{"compound": "titanium platinum carbide Ti3PtC", "space_group": "Cmcm, orthorhombic", "method": "DFT (r2SCAN)", "plasma frequency [eV]": 2.93, "root-mean-square Fermi velocity [×10⁵ m/s]": 3.09, "ρλ [×10⁻¹⁶ Ω m²]": 19.2, "smallest principal plasma frequency [eV]": 1.76, "Drude plasma energy (maximum over directions) [eV]": 4.09, "best-axis ρλ [×10⁻¹⁶ Ω m²]": 10.8}
{"compound": "PdPtCu4", "space_group": "F-43m", "method": "DFT (r2SCAN)", "plasma frequency [eV]": 6.26, "root-mean-square Fermi velocity [×10⁵ m/s]": 7.84, "ρλ [×10⁻¹⁶ Ω m²]": 10.1}
{"compound": "Ag5ZnGa6", "space_group": "C2/m", "method": "DFT (r2SCAN)", "plasma frequency [eV]": 8.10, "root-mean-square Fermi velocity [×10⁵ m/s]": 11.7, "ρλ [×10⁻¹⁶ Ω m²]": 9.17, "smallest principal plasma frequency [eV]": 6.90, "Drude plasma energy (maximum over directions) [eV]": 8.74, "best-axis ρλ [×10⁻¹⁶ Ω m²]": 8.07}
{"compound": "CaIr2Ga3", "space_group": "Cmcm", "method": "DFT (r2SCAN)", "plasma frequency [eV]": 3.72, "root-mean-square Fermi velocity [×10⁵ m/s]": 4.80, "ρλ [×10⁻¹⁶ Ω m²]": 19.3, "smallest principal plasma frequency [eV]": 3.50, "Drude plasma energy (maximum over directions) [eV]": 3.99, "best-axis ρλ [×10⁻¹⁶ Ω m²]": 16.6}